Calculated properties

theta-Al2O3 in C2/m | r2SCAN+U | net spin moment 0.00 μB/atom